Calculated properties

1. Zn2CdO3 in #156: PBE conventional cell volume (6 atoms) 82.94 Å³, volume per atom 13.82 Å³
2. matlockite (PbFCl): LDA conventional cell volume (6 atoms) 115.3 Å³
3. MoHfLi2O6 in #146: r2SCAN conventional cell volume (hexagonal axes, 30 atoms) 318.0 Å³
4. Bi6Ca5O8Cl12 in #71: HSE06 conventional cell volume (Z = 2) 1351 Å³
5. Hf4SiC2S in #187: r2SCAN conventional cell volume (8 atoms) 121.4 Å³
6. Cu3GaN in Pm-3m: SevenNet-0 (machine-learned potential) conventional cell volume 60.68 Å³, number of atoms in the cell 5
7. TaZn2Cu3O6 in #12: r2SCAN conventional cell volume 287.0 Å³, number of formula units Z 2, volume per atom 11.96 Å³
8. AlInLi2S4 in #82: PBE conventional cell volume 348.7 Å³, number of formula units Z 2
9. ZnCd5Se3TeS2 in Pm: PET-MAD-S 1.6 (machine-learned potential) conventional cell volume (12 atoms) 329.3 Å³, volume per atom 27.44 Å³
10. Mo2BiO7 in #11: r2SCAN+rVV10 conventional cell volume (Z = 2) 270.8 Å³
11. Sn2Ca6BaTl2As2Se7 in #164: r2SCAN+rVV10 conventional cell volume (20 atoms) 560.6 Å³
12. Bi4CsTe6 in #12: r2SCAN conventional cell volume (88 atoms) 3370 Å³